First-principles data

Within r²SCAN, francium hydride (FrH) in P6₃/mmc, hexagonal is found to have a bulk modulus B0 of 7 GPa.

Within PBEsol, RuCoNi₂ in Imm2, orthorhombic (-1.5% uniaxial strain along [001]) is found to have a net spin moment of 0.75 Bohr magnetons per atom.

Within rev-vdW-DF2, Hf3TiSe8 in R-3m (at 1.5 GPa) is found to have a theoretical band gap of 0.00 eV.

In the lab, SnS2 (CdI2 type, P-3m1) shows a smallest direct gap of 2.88 eV (single crystal, forbidden direct transitions, optical absorption). Within HSE06+D3(BJ), SnS2 in R-3m is found to have a theoretical minimum direct band gap of 2.530 eV.

La4N2Te3 in Pnma was studied in r2SCAN+rVV10, where its cell volume per atom equals 28.6 Å³/atom.

SrLaGaO4 in I4mm (at 300 K) was studied in r²SCAN, where its upper cut-off frequency enclosing 50% of the integrated spectral thermal conductivity κ(ω) equals 55 cm⁻¹ and its upper cut-off frequency enclosing 90% of the integrated spectral thermal conductivity κ(ω) equals 330 cm⁻¹.

tetragonal AlGaAs₂ (100) [zincblende (110)] on tetragonal ZnSnP₂ (110) was studied in r2SCAN+rVV10 with HSE06 band edges (remark: not checked against measurements), where its valence-band offset (film minus the substrate) equals 0.12 eV and its conduction-band offset (film minus the substrate) equals 0.15 eV.

Within HSE06 with r2SCAN's spin-orbit shift, monolayer MoTe₂ stacked on monolayer phosphorene is found to have a theoretical Eg(bottom layer) of 1.554 eV and a theoretical Eg(top layer) of 1.367 eV.

A Pm_Cd center in AgCuCdSiSe₄ in I-4, tetragonal (in the growth that favours it most) was studied in r2SCAN with HSE06 band edges, where its energy of formation for net charge +1 with the electron chemical potential at the VBM equals 0.54 eV and its energy of formation for net charge 0 with the electron chemical potential at the VBM equals 1.90 eV.

Within r²SCAN, Ba₅Ga₂Sb in I4/mcm, tetragonal is found to have a nearest-neighbour spacing d(Ga–Ga) of 2.57 Å, a minimum barium–gallium bond distance d_min of 3.49 Å and a minimum barium–antimony bond distance d_min of 3.72 Å.

Within r2SCAN+U, SrMnSbO6 in P312 is found to have a 3d-projected electron count per Mn site in the occupied bands of 4.7, a barycentre of the filled part of the Mn 3d band referenced to the Fermi energy of -3.66 eV, a 5s-projected electron count per Sb site in the occupied bands of 0.7, a barycentre of the filled part of the Sb 5s band referenced to the Fermi energy of -7.33 eV, a 5p-projected electron count per Sb site in the occupied bands of 1.0 and a barycentre of the filled part of the Sb 5p band referenced to the Fermi energy of -4.16 eV.

Within HSE06, Ni6Ga2Zn in C2/m is found to have a N(E) within ~0.2 eV of EF of 0.448 states/eV per atom.

SrCaIrGaO6 in Cm (-1% uniaxial strain along [001]) was studied in PBEsol, where its net spin moment equals 0.17 Bohr magnetons per atom.

Within r²SCAN, AgZn₆Ga in R-3, rhombohedral is found to have a volume-normalised absorption cross-section of a small spherical particle in water over 400–700 nm of 5.5 μm²/μm³ and a volume-normalised absorption cross-section of a small spherical particle in water over 700–1350 nm of 2.0 μm²/μm³.

N-type carriers in NiAs-type barium oxide was studied in r2SCAN + SOC, where its thermoelectric power at 900 K and a carrier density of 1e+18 cm⁻³ equals -674 uV/K, its thermoelectric power at 900 K and a carrier density of 1e+19 cm⁻³ equals -476 uV/K, its thermoelectric power at 900 K and a carrier density of 1e+20 cm⁻³ equals -282 uV/K and its thermoelectric power at 900 K and a carrier density of 1e+21 cm⁻³ equals -118 uV/K.

Within r²SCAN, praseodymium aluminum borate (PrAl₃(BO₃)₄) in C2/c, monoclinic is found to have a splitting of the top two valence bands of 0.00 eV.

Within r²SCAN, Ag₄MgF₇ in C2/m, monoclinic is found to have a 4d-projected electron count per Ag site in the occupied bands of 9.8, a barycentre of the filled part of the Ag 4d band referenced to the Fermi energy of -1.74 eV, a 2p-projected electron count per F site in the occupied bands of 5.7 and a barycentre of the filled part of the F 2p band referenced to the Fermi energy of -3.76 eV.

KPd₂Sb₂ in C2/m, monoclinic was studied in r2SCAN+rVV10, where its imaginary part of the interband dielectric function at 3 eV equals 6.4 and its imaginary part of the interband dielectric function at 5 eV equals 6.0.

Within PBEsol, Ti₃TaIn₂ in P4/mmm, tetragonal (at 7.5 GPa) is found to have a lowest zone-center optical phonon frequency (negative if imaginary) of 104.8 cm⁻¹.

Rb₂BaCd₂Se₄ in C2/m, monoclinic was studied in r2SCAN+rVV10, where its cell volume per atom equals 32.9 Å³/atom.

The (2 0 -1) face of C₈N₂F₄ in C2, monoclinic was studied in r2SCAN+rVV10, where its surface energy σ equals 0.09 J m-2.

Within LDA, TaCo₄Au in F-43m, cubic (remark: doubtful) is found to have a net spin moment of 0.39 Bohr magnetons per atom.

Within r²SCAN, Mn2OSe in I-42d (remark: not the ground state; without LO-TO splitting) is found to have an ω_max(Γ) of 437 cm⁻¹.

Within PBEsol, SrZrN₂ in R-3m, rhombohedral (remark: without LO-TO splitting) is found to have an ω_max(Γ) of 587 cm⁻¹.